First-principles data

LuIn (space group P4/mmm, No. 123) | PET-MAD-S 1.6 (machine-learned potential) | unit-cell volume (Z = 1) 49.29 Å³
Ta₄Ir₅P₅ (space group I4̄, No. 82) | HSE06 | unit-cell volume (28 atoms) 494.3 Å³ | volume per atom 17.65 Å³
thortveitite-type In2Ge2O7 (space group C2/m) | SevenNet-l3i5 (machine-learned potential) | unit-cell volume (Z = 2) 296.8 Å³
HgZn₇SeTe₇ (space group Pm, No. 6) | r²SCAN | unit-cell volume 458.1 Å³ | number of atoms in the cell 16
NpPuBr₅ (space group P2₁/m, No. 11) | r²SCAN+rVV10 | unit-cell volume 432.0 Å³ | number of atoms in the cell 14
Nb2AlC MAX phase (space group P63/mmc) | PBE | unit-cell volume 117.0 Å³ | number of atoms in the cell 8 | volume per atom 14.62 Å³
CuRh2Al4 (space group Cmmm) | rev-vdW-DF2 | unit-cell volume (Z = 2) 205.1 Å³
GaCr₅Se₈ (space group C2/m, No. 12) | r²SCAN | unit-cell volume (Z = 2) 600.3 Å³
La₂PdNiPb₂ (space group P6̄m2, No. 187) | HSE06 | unit-cell volume (Z = 1) 149.7 Å³
LaTi2AlO6 (space group Pmn21) | PBEsol | unit-cell volume 220.2 Å³ | number of atoms in the cell 20
AgBiNF (space group P3m1, No. 156) | optB88-vdW | unit-cell volume 78.06 Å³ | number of formula units Z 1 | volume per atom 19.52 Å³
Pb₂AsTaO₆ (space group Fm3̄m, No. 225) | PBE | unit-cell volume 563.3 Å³ | number of atoms in the cell 40
CdZn₄S₄Se (space group R3m, No. 160) | Stillinger-Weber (force field) | unit-cell volume (hexagonal axes) 641.6 Å³ | number of formula units Z 3
BaSrTi₂O₆ (space group Amm2, No. 38) | MACE-MPA-0 (machine-learned potential) | unit-cell volume 257.7 Å³ | number of atoms in the cell 20
Rb₂MnBr₄ (space group I4/mmm, No. 139) | LDA (remark: not the ground state) | unit-cell volume (Z = 2) 435.8 Å³
K14In4O13 (space group P21/c) | r²SCAN+rVV10 | unit-cell volume (62 atoms) 1252 Å³ | volume per atom 20.19 Å³
Hf₂Ta₃Pt (space group R3̄m, No. 166) | r²SCAN+SOC | unit-cell volume (hexagonal axes) 343.2 Å³ | number of formula units Z 3
Ga₃SiSn₄Bi₄ (space group Cm, No. 8) | HSE06 | unit-cell volume 615.2 Å³ | number of atoms in the cell 24
TiTaO₄ (space group I4̄m2, No. 119) | PBE | unit-cell volume (12 atoms) 152.2 Å³
LiMn₄Fe₃O₁₂ (space group Im3̄, No. 204) | PBE+U | unit-cell volume 408.0 Å³ | number of atoms in the cell 40
Na₂SnCd₂Te₄ (space group C2/m, No. 12) | HSE06 | unit-cell volume 588.6 Å³ | number of formula units Z 2
Lu₃Pb₇ (space group Cmmm, No. 65) | MACE-MPA-0 (machine-learned potential) | unit-cell volume 561.3 Å³ | number of formula units Z 2
Pd₂HfO₅ (space group P2/m, No. 10) | r²SCAN | unit-cell volume 949.6 Å³ | number of atoms in the cell 80
η-AuSn₄ (space group Ccce, No. 68) | PET-OMAD-S (machine-learned potential) | unit-cell volume 496.0 Å³ | number of formula units Z 4
Ca₄TaNbN₆ (space group C2, No. 5) | r²SCAN+D3(BJ)-ATM+SOC | unit-cell volume (24 atoms) 306.3 Å³ | volume per atom 12.76 Å³
AlB2-type MoB₂ | r²SCAN | unit-cell volume 26.19 Å³ | number of atoms in the cell 3 | volume per atom 8.730 Å³
HfRhPtZn (space group I-4m2) | SOGGA11 | unit-cell volume (8 atoms) 127.8 Å³
MoCo4Al3 (space group P4/mmm) | HSE06 | unit-cell volume (8 atoms) 97.62 Å³ | volume per atom 12.20 Å³
rock-salt SnSe (space group Fm3̄m, No. 225) | PBEsol | unit-cell volume (Z = 4) 209.3 Å³
Ge₂Te₂Se (space group Cmc2₁, No. 36) | r²SCAN+rVV10 | unit-cell volume 523.0 Å³ | number of formula units Z 4 | volume per atom 26.15 Å³
NbRe₃S₄Te₄ (space group R3m, No. 160) | LDA | unit-cell volume (hexagonal axes, Z = 3) 759.7 Å³
Fe₂Co₄PdPt₅ (space group Cm, No. 8) | SevenNet-l3i5 (machine-learned potential) | unit-cell volume (24 atoms) 323.1 Å³